Computed values

Task: estimate the r2SCAN result for GeLaNi$_{2}$Sn [P4/nmm, #129].
Answer: electric field gradient (EFG) V$_{zz}$ at lanthanum nuclei 5.72 ×10²¹ V/m², EFG asymmetry (La) 0.00, magnitude of the La quadrupole coupling constant 28.5 MHz, position of the highest-frequency peak in the lanthanum NQR spectrum 6.10 MHz, electric field gradient (EFG) V$_{zz}$ at tin nuclei -15.4 ×10²¹ V/m² and EFG asymmetry (Sn) 0.00

Task: estimate the r2SCAN result for KO$_{6}$Ti$_{2}$Y [C2/c, #15].
Answer: electric field gradient (EFG) V$_{zz}$ at potassium nuclei 1.73 ×10²¹ V/m², EFG asymmetry (K) 0.70, magnitude of the K quadrupole coupling constant 2.52 MHz, position of the highest-frequency peak in the potassium NQR spectrum 1.36 MHz, electric field gradient (EFG) V$_{zz}$ at yttrium nuclei 0.84 ×10²¹ V/m² and EFG asymmetry (Y) 0.45

Q: What does r2SCAN give for Li$_{2}$MgSe$_{4}$Te [Imma, #74]?
A: The electric field gradient (EFG) V$_{zz}$ at magnesium nuclei is 0.55 ×10²¹ V/m², the EFG asymmetry (Mg) is 0.12, the magnitude of the Mg quadrupole coupling constant is 2.63 MHz, the position of the highest-frequency peak in the magnesium NQR spectrum is 0.788 MHz, the electric field gradient (EFG) V$_{zz}$ at tellurium nuclei is -9.46 ×10²¹ V/m² and the EFG asymmetry (Te) is 0.17.

Task: estimate the r2SCAN+rVV10 result for NpRb$_{3}$S$_{8}$Y$_{3}$ [R$\bar{3}$m, #166].
Answer: electric field gradient (EFG) V$_{zz}$ at rubidium nuclei -6.16 ×10²¹ V/m², EFG asymmetry (Rb) 0.48, magnitude of the Rb quadrupole coupling constant 19.9 MHz, position of the highest-frequency peak in the rubidium NQR spectrum 10.3 MHz, electric field gradient (EFG) V$_{zz}$ at yttrium nuclei 2.40 ×10²¹ V/m² and EFG asymmetry (Y) 0.07

Q: What does r2SCAN+rVV10 give for ClInO$_{3}$Se [Pbca, #61]?
A: The electric field gradient (EFG) V$_{zz}$ at indium nuclei is -6.50 ×10²¹ V/m², the EFG asymmetry (In) is 0.98, the magnitude of the In quadrupole coupling constant is 121 MHz, the position of the highest-frequency peak in the indium NQR spectrum is 18.5 MHz, the electric field gradient (EFG) V$_{zz}$ at selenium nuclei is -37.6 ×10²¹ V/m² and the EFG asymmetry (Se) is 0.13.

Q: What does r2SCAN give for HfSiV [I4/mmm, #139]?
A: The electric field gradient (EFG) V$_{zz}$ at hafnium nuclei is -10.3 ×10²¹ V/m², the EFG asymmetry (Hf) is 0.00, the magnitude of the Hf quadrupole coupling constant is 840 MHz, the position of the highest-frequency peak in the hafnium NQR spectrum is 180 MHz, the electric field gradient (EFG) V$_{zz}$ at vanadium nuclei is -1.14 ×10²¹ V/m² and the EFG asymmetry (V) is 0.55.

Task: estimate the r2SCAN result for HfSc$_{4}$Y [Amm2, #38].
Answer: electric field gradient (EFG) V$_{zz}$ at yttrium nuclei -3.97 ×10²¹ V/m², EFG asymmetry (Y) 0.02, electric field gradient (EFG) V$_{zz}$ at hafnium nuclei -11.1 ×10²¹ V/m², EFG asymmetry (Hf) 0.47, magnitude of the Hf quadrupole coupling constant 903 MHz and position of the highest-frequency peak in the hafnium NQR spectrum 189 MHz

Task: estimate the r2SCAN+rVV10 result for AcRb$_{3}$Te$_{6}$U$_{2}$ [C2/m, #12].
Answer: electric field gradient (EFG) V$_{zz}$ at actinium nuclei 6.36 ×10²¹ V/m² and EFG asymmetry (Ac) 0.04

Q: What does r2SCAN give for 2H-CuO$_{2}$Y?
A: The electric field gradient (EFG) V$_{zz}$ at yttrium nuclei is 11.8 ×10²¹ V/m², the EFG asymmetry (Y) is 0.00, the electric field gradient (EFG) V$_{zz}$ at copper nuclei is -9.05 ×10²¹ V/m², the EFG asymmetry (Cu) is 0.00, the magnitude of the Cu quadrupole coupling constant is 48.2 MHz and the position of the highest-frequency peak in the copper NQR spectrum is 24.1 MHz.

Task: estimate the r2SCAN+rVV10 result for C$_{8}$H$_{18}$ClLiN$_{2}$O$_{4}$ [Fdd2, #43].
Answer: electric field gradient (EFG) V$_{zz}$ at lithium nuclei 0.078 ×10²¹ V/m², EFG asymmetry (Li) 0.46, magnitude of the Li quadrupole coupling constant 0.075 MHz, position of the highest-frequency peak in the lithium NQR spectrum 0.039 MHz, electric field gradient (EFG) V$_{zz}$ at nitrogen nuclei -3.41 ×10²¹ V/m² and EFG asymmetry (N) 0.03

Task: estimate the r2SCAN result for Ga$_{2}$PdRh$_{2}$ [P4/mbm, #127].
Answer: electric field gradient (EFG) V$_{zz}$ at gallium nuclei -2.90 ×10²¹ V/m², EFG asymmetry (Ga) 0.74, magnitude of the Ga quadrupole coupling constant 12.0 MHz and position of the highest-frequency peak in the gallium NQR spectrum 6.51 MHz

Q: What does r2SCAN+U give for BaSr7Mn3Ti5O24 [Cm]?
A: The electric field gradient (EFG) V$_{zz}$ at barium nuclei is 0.45 ×10²¹ V/m², the EFG asymmetry (Ba) is 0.87, the magnitude of the Ba quadrupole coupling constant is 2.58 MHz and the position of the highest-frequency peak in the barium NQR spectrum is 1.44 MHz.